| crystal | symmetry | theory | result |
|---|---|---|---|
| NiCr15O24 | R3 | r2SCAN+U | magnetisation 0.12 T; spin polarisation at Fermi level 100 % |
| Li$_{5}$UO$_{5}$ | C2/m | r2SCAN+U | computed band gap 2.7 eV |
| Ba3Cu2PuO9 | C2/m | r2SCAN | energy above hull 35 meV/atom; cohesive energy 5.11 eV/atom; density 7.43 g/cm³; formation energy with spin-orbit coupling -2.303 eV/atom |
| Zr2Rh4Ir2B | I4/mmm | r2SCAN | interband ε2 (3 eV) 27; interband ε2 (5 eV) 11 |